PBEsol run on GeO4Zr (No. 31) (remark: doubtful) finished: unit cell volume = 216.6 Å³, number of atoms in the cell = 12, volume per atom = 18.05 Å³